First-principles data

ZrTaOs2 (Fm-3m) was studied in r²SCAN+rVV10, where its theoretical density equals 16.42 g/cm3, its energy of cohesion equals 8.30 eV atom⁻¹ and its density of states at the Fermi level equals 0.748 per eV per atom.
Ga4 N1 P1 Sb2 (Pmm2) was studied in r2SCAN meta-GGA, where its theoretical density equals 5.462 g/cm3, its ⟨dNN⟩ equals 2.255 Å, its a equals 3.930 Å, its length of lattice vector b equals 7.939 Å, its length of lattice vector c equals 5.528 Å and its mean N-site bond distance (CN = 4) equals 2.096 Å.
Within r²SCAN+rVV10, C2 Hf1 O6 (P21/c) is found to have a theoretical density of 4.61 g/cm3, a formation energy with respect to competing phases of 15 meV per atom and an energy of cohesion of 6.55 eV atom⁻¹.
Cu2SiSe3 (Cc) was studied in r2SCAN meta-GGA, where its theoretical density equals 5.25 g/cm3, its formation energy with respect to competing phases equals 19 meV per atom and its energy of cohesion equals 3.69 eV atom⁻¹. In experiments on it, the density is 5.237 g/cm³ (β, monoclinic, X-ray density).
Within r2SCAN meta-GGA, Ca4PdO6 (R-3c) is found to have a theoretical density of 4.33 g/cm3, a formation energy with respect to competing phases of -2 meV per atom and an energy of cohesion of 5.22 eV atom⁻¹.
Within r2SCAN meta-GGA, Na3Li3Fe2F12 (Ia-3d) is found to have a theoretical density of 3.07 g/cm3, a formation energy with respect to competing phases of -9 meV per atom and an energy of cohesion of 4.33 eV atom⁻¹. When it is measured, the density is 2.995 g/cm³ (garnet, powder, experimental density, not X-ray).
delafossite CuAlO2 (R-3m) was studied in r2SCAN meta-GGA, where its theoretical density equals 5.14 g/cm3, its formation energy with respect to competing phases equals -27 meV per atom and its energy of cohesion equals 5.58 eV atom⁻¹. Experimentally, it has a density of 5.104 g/cm³ (rhombohedral, X-ray).
the Fe-Co-Al compound FeCo4Al3 (P4/mmm) was studied in r2SCAN meta-GGA, where its theoretical density equals 6.81 g/cm3, its formation energy with respect to competing phases equals 21 meV per atom, its energy of cohesion equals 4.73 eV atom⁻¹ and its density of states at the Fermi level equals 0.23 per eV per atom.